First-principles data

r2SCANh gives TiNa₂TeO₆ (space group P2₁/c) a magnetic moment of 0.00 μB per formula unit.
r²SCAN predicts that HfGe₂N₄ (space group P3̄m1) has a net magnetic moment of 0.00 μB/formula unit.
GGA-PBE gives Ni5Zn2B2As (space group P4/mbm) a net magnetic moment of 0.00 μB/formula unit.
r2SCAN+rVV10 predicts that NiTh₂As₂Po₄ (space group Amm2) has a total magnetic moment per formula unit of 0.00 μB.
PBE0 gives KRbF₄ (space group P4/nbm) a total spin moment of 2.00 μB per formula unit.
r2SCAN+rVV10 gives Mn₂I₃Br (space group P3m1) (remark: the magnetic order is undecided) a magnetic moment per formula unit of 0.00 μB.
r2SCAN+rVV10 predicts that Ta₄Ba₅S₁₅ (space group C2/m) has a magnetic moment of 0.00 μB/formula unit.
r2SCAN+U gives ZnFeO2 (space group P-4m2) a magnetic moment of 0.00 μB per formula unit.